According to r2SCAN+rVV10, Na₆AtBr₅ (C2/m) has an energy above the hull (EAH) of 16 meV per atom, a density of 3.78 g/cm^3 and a formation enthalpy with spin-orbit coupling of -1.671 eV atom⁻¹. According to r2SCAN+D3(BJ)+SOC, the Al(Ga) defect in OsGa₂ (Fddd) (1-in-24 replacement) (remark: doubtful: it includes the strain energy of another functional's geometry) has a substitutional energy of -0.6 eV. According to r2SCAN+rVV10 shifted to the HSE06 gap, LiTlSnSe₂ (C2/m) has a theoretical absorption onset energy minus bandgap of 0.57 eV, an optical absorption edge at 10 μm⁻¹ (direct transitions only) of 2.04 eV, a linear absorption coefficient (direct transitions, 589 nm) of 16 per μm and a theoretical maximum power conversion efficiency of a 0.5 μm thick solar cell from direct absorption of 16.4 %. At the HSE12 level, TaWCN (Pmm2) shows a mean density of states in a window of roughly ±0.2 eV centred on EF of 0.042 states/eV per atom. According to r2SCAN meta-GGA, LaMgNiZn2 (Imm2) has a ħω_p (intraband, unscreened) of 5.17 eV, a lowest of the three principal unscreened plasma energies of 4.70 eV, a lowest bulk plasmon energy of 12.23 eV, a plasmonic quality factor −ε1/ε2 at 633 nm of 0.30, an αs (opaque sample) of 32 % and a luminous transmittance of a 10 nm thick film of 24 %. At the r2SCAN meta-GGA level, YZn₃Ga₂ (C2/m) shows a ⟨V_Bader⟩(Y) of 16.7 Å³, a ⟨V_Bader⟩(Zn) of 16.2 Å³ and a ⟨V_Bader⟩(Ga) of 20.1 Å³. At the r2SCAN with spin–orbit coupling level, holes in TeSO₅ (P1̄) (remark: The holes are so heavy that they may hop rather than move in bands, which the calculation assumes) shows a thermoelectric power at 600 K and a carrier density of 1e+18 cm⁻³ of 751 μV K⁻¹, a thermoelectric power at 600 K and a carrier density of 1e+19 cm⁻³ of 553 μV K⁻¹, a thermoelectric power at 600 K and a carrier density of 1e+20 cm⁻³ of 355 μV K⁻¹ and a thermoelectric power at 600 K and a carrier density of 1e+21 cm⁻³ of 162 μV K⁻¹. According to r2SCAN+U, SnVO₄ (Cmmm) has a shortest V–O bond length of 1.89 Å and a shortest Sn–O bond length of 2.05 Å.